crystal  space group  method  remark  net magnetic moment [μB/atom]
NbSiSe3  R-3  r²SCAN+rVV10  -  0.00
CoNi4Cu2  C2/m  HSE06  doubtful: the cell isn't fully relaxed  0.74
Ba6Os2ON6  R-3  r2SCAN  -  0.13
delafossite copper(I) aluminate  R-3m  r²SCANh  -  0.00
LiBe5NOF12  P1  r²SCAN+rVV10  -  0.00
Sr2CuPdCl8  Fmmm  LDA  not the ground state  0.00
L10 MnPd  P4/mmm  r²SCAN+rVV10  -  0.00
MgCo3O6  C2  r²SCAN+U  -  0.00
CrB3  R-3m  r2SCAN  -  0.00
K4Ti4OBr12  C2/m  r²SCAN+U+rVV10  -  0.00
K3Ag2HgF9  C2/m  r2SCAN  -  0.00
FeNi4In5  P4/mmm  PBEsol  doubtful  0.21